{"formula": "marcasite-type FeSe2", "sg": "Pnnm, No. 58", "xc": "PET-OMAD-S (machine-learned potential)", "volume of the conventional unit cell (Z = 2) [Å³]": 95.31, "volume per atom [Å³]": 15.88}
{"formula": "Au2Al3Bi", "sg": "P-3m1, No. 164", "xc": "DFT (r2SCAN)", "volume of the conventional unit cell (Z = 2) [Å³]": 251.3, "volume per atom [Å³]": 20.94}
{"formula": "NbMnCoPt", "sg": "Pmmm, No. 47", "xc": "DFT (r2SCAN)", "remark": "doubtful", "volume of the conventional unit cell (4 atoms) [Å³]": 56.06, "volume per atom [Å³]": 14.01}
{"formula": "Bi2IrO5", "sg": "Pbam, No. 55", "xc": "r2SCAN+rVV10", "volume of the conventional unit cell [Å³]": 429.8, "number of formula units Z": 4}
{"formula": "cubic BaZrO3", "xc": "DFT (PBEsol)", "volume of the conventional unit cell (5 atoms) [Å³]": 73.30}
{"formula": "Eu2(CO3)F2", "sg": "Fmm2, No. 42", "xc": "DFT (r2SCAN)", "volume of the conventional unit cell [Å³]": 440.6, "number of atoms in the cell": 32}
{"formula": "YSnSb2", "sg": "P4/mmm, No. 123", "xc": "vdW-DF2", "volume of the conventional unit cell (Z = 1) [Å³]": 134.5}
{"formula": "NaCl-type SnSe", "xc": "r2SCANh", "remark": "doubtful: the cell's symmetry or starting geometry may have kept it from a lower structure", "volume of the conventional unit cell [Å³]": 216.2, "number of formula units Z": 4}
{"formula": "NaGdO2", "sg": "R-3m, No. 166", "xc": "DFT (PBE)", "volume of the conventional unit cell (hexagonal axes) [Å³]": 176.9, "number of atoms in the cell": 12, "volume per atom [Å³]": 14.74}
{"formula": "MoPt3", "sg": "P63/mmc, No. 194", "xc": "MACE-MPA-0 (machine-learned potential)", "volume of the conventional unit cell (8 atoms) [Å³]": 122.0, "volume per atom [Å³]": 15.25}
{"formula": "GdCu2Si2", "sg": "I4/mmm, No. 139", "xc": "DFT (r2SCAN)", "volume of the conventional unit cell (10 atoms) [Å³]": 157.7}
{"formula": "CsTiSSe", "sg": "Pmm2, No. 25", "xc": "DFT (PBE)", "volume of the conventional unit cell (4 atoms) [Å³]": 136.1}
{"formula": "K2PdIF3", "sg": "Amm2, No. 38", "xc": "DFT (r2SCAN)", "volume of the conventional unit cell [Å³]": 301.0, "number of atoms in the cell": 14}
{"formula": "Nb3P4", "sg": "Cm, No. 8", "xc": "r2SCAN+rVV10", "volume of the conventional unit cell [Å³]": 2232, "number of atoms in the cell": 140}
{"formula": "Rb2PbSnBr6", "sg": "P4/mmm", "xc": "PET-OMat-S (machine-learned potential)", "volume of the conventional unit cell [Å³]": 417.5, "number of atoms in the cell": 10}
{"formula": "Ta6GeBi", "sg": "P4/nmm, No. 129", "xc": "DFT (r2SCAN)", "volume of the conventional unit cell [Å³]": 311.2, "number of atoms in the cell": 16, "volume per atom [Å³]": 19.45}
{"formula": "BaCuSb", "sg": "P-6m2, No. 187", "xc": "DFT (PBEsol)", "volume of the conventional unit cell (3 atoms) [Å³]": 83.91}
{"formula": "Sr3CuAg2As3", "sg": "R32, No. 155", "xc": "hybrid DFT (HSE06)", "volume of the conventional unit cell (hexagonal axes, Z = 3) [Å³]": 664.3, "volume per atom [Å³]": 24.60}
{"formula": "MgS", "sg": "P63/mmc", "xc": "hybrid DFT (HSE06)", "volume of the conventional unit cell (8 atoms) [Å³]": 140.6}
{"formula": "K4BeP2", "sg": "R-3m, No. 166", "xc": "hybrid DFT (HSE06)", "volume of the conventional unit cell (hexagonal axes) [Å³]": 677.2, "number of formula units Z": 3, "volume per atom [Å³]": 32.25}
{"formula": "InOF", "sg": "P41212, No. 92", "xc": "DFT (r2SCAN)", "volume of the conventional unit cell [Å³]": 164.0, "number of formula units Z": 4}
{"formula": "Cd6ZnS2Se5", "sg": "R3m, No. 160", "xc": "hybrid DFT (HSE06)", "volume of the conventional unit cell (hexagonal axes) [Å³]": 1139, "number of formula units Z": 3}
{"formula": "WSeTe", "sg": "P-6m2, No. 187", "xc": "MACE-MPA-0+D3(BJ) (machine-learned potential)", "volume of the conventional unit cell (6 atoms) [Å³]": 134.2, "volume per atom [Å³]": 22.36}
{"formula": "RbVBr6", "sg": "F-43m", "xc": "LDA+U", "volume of the conventional unit cell (32 atoms) [Å³]": 960.2}
{"formula": "SnPbSe2", "sg": "P63mc", "xc": "r2SCAN+rVV10", "volume of the conventional unit cell (Z = 2) [Å³]": 266.6}
{"formula": "Ca3Ag2Ga", "sg": "Cmmm", "xc": "WC", "volume of the conventional unit cell [Å³]": 288.0, "number of formula units Z": 2}
{"formula": "BaSrSnGe", "sg": "Amm2", "xc": "HSE12s", "volume of the conventional unit cell (8 atoms) [Å³]": 275.0, "volume per atom [Å³]": 34.38}
{"formula": "CaCuO2", "sg": "Cmmm, No. 65", "xc": "DFT (r2SCAN)", "volume of the conventional unit cell [Å³]": 93.02, "number of formula units Z": 2}
{"formula": "HfTiN2", "sg": "P-6m2, No. 187", "xc": "MACE-MPA-0 (machine-learned potential)", "volume of the conventional unit cell [Å³]": 42.46, "number of formula units Z": 1}
{"formula": "TaZrC2", "sg": "R-3m", "xc": "DFT (r2SCAN)", "volume of the conventional unit cell (hexagonal axes) [Å³]": 143.8, "number of formula units Z": 3}
{"formula": "Sr2Cd2In6O12Te", "sg": "Fmm2, No. 42", "xc": "DFT (r2SCAN)", "volume of the conventional unit cell [Å³]": 1987, "number of formula units Z": 4, "volume per atom [Å³]": 21.59}
{"formula": "MnSeO4", "sg": "Cmcm, No. 63", "xc": "DFT (r2SCAN)", "volume of the conventional unit cell [Å³]": 315.3, "number of formula units Z": 4}